crystal	space group	theory	remark	magnetic moment per formula unit [μB]
Ti$_4$AgGa$_7$Al$_4$	P$\bar{4}$2m, #111	r2SCAN meta-GGA	-	0.00
WV$_3$S$_4$Se$_2$Te$_2$	P3m1, #156	r²SCAN+D3(BJ)	another spin order may be lower	3.16
WFe3	P4/mmm	r2SCAN meta-GGA	-	6.72
K$_2$VCS	P$\bar{6}$m2, #187	BLYP	another spin order may be lower	1.57